Calculated properties

Bi12GeO20 (I23)
functional: r2SCAN meta-GGA
elastic modulus C11: 122 GPa
elastic modulus C33: 122 GPa
elastic modulus C44: 25.3 GPa
expt.: C11 = 128 GPa (single crystal, 300 K), C44 = 25.5 GPa (single crystal, constant electric field)